First-principles data

| Compound | Symmetry | Case | Method | Remark | Result |
|---|---|---|---|---|---|
| Hf4CoGa | P4/mcc | - | r²SCAN | - | ΔEf -0.33 eV per atom |
| ordered Zr0.25Ti1.75N | Amm2 | +1.6% uniaxial strain along [100] | GFN1-xTB (tight binding) | - | atomic volume 12.5 Å^3/atom |
| Ag1 Sn3 Ti5 | P63/mcm | - | r²SCAN | - | incompressibility 117 GPa |
| rhombohedral MgCN2(01-12)/cubic CsHgF3(100) heterostructure | - | - | r2SCAN+rVV10 with HSE06 band edges | - | valence band step from CsHgF3 to MgCN2 1.73 eV; conduction band step from CsHgF3 to MgCN2 4.43 eV |
| Al1 Cu2 Ga1 O2 Se2 | C2 | - | MACE-MPA-0 (machine-learned potential) | - | atomic volume 17.2 Å^3/atom |
| Li3TeI | P21/m | - | r2SCAN+rVV10 | - | number of 5s electrons per tellurium atom in filled states 1.8; Te 5s-band center vs. VBM (occupied states) -9.65 eV; number of 5p electrons per tellurium atom in filled states 5.4; Te 5p-band center vs. VBM (occupied states) -1.13 eV; number of 5p electrons per iodine atom in filled states 5.6; I 5p-band center vs. VBM (occupied states) -2.62 eV |
| Ag2CdZn3Ga2S8 | P1 | - | GW (G₀W₀@r2SCAN) | - | calculated band gap 2.88 eV |
| Ba2 Cu2 S5 Zr1 | C2/m | - | r²SCAN | - | hole effective mass along the b axis 0.44 m₀; mh* at 13° from [10−1] 1.2 m₀; mh* at 12° from [101] 1.6 m₀ |
| C22H27Cl2NPb | C2 | - | r2SCAN+rVV10 | - | number of 6p electrons per lead atom in filled states 1.5; Pb 6p-band center vs. VBM (occupied states) -1.66 eV; number of 2p electrons per carbon atom in filled states 3.0; C 2p-band center vs. VBM (occupied states) -3.99 eV; number of 3p electrons per chlorine atom in filled states 5.6; Cl 3p-band center vs. VBM (occupied states) -0.64 eV |
| PdGa5 on a β-Ga2O3(001) substrate | - | - | r2SCAN with HSE06 band edges | this method failed its lab check | barrier height ΦBn 0.94 eV; barrier height ΦBp 3.25 eV |
| Ag1 Hf1 In1 Te3 | P21/m | - | r2SCAN+rVV10 shifted to the HSE06 gap | - | calculated blueshift of the absorption onset from the bandgap 0.20 eV; direct absorption onset at α = 10 μm⁻¹ 1.64 eV; direct optical absorption coefficient α at λ = 589 nm 26 per μm; ideal PCE at 0.5 μm absorber thickness (direct transitions only) 10.9 % |
| ordered W0.25Mo0.75Se2 | P-6m2 | - | r2SCAN + SOC | - | valence-band spin splitting Δv 0.00 meV; conduction-electron spin splitting 17 meV |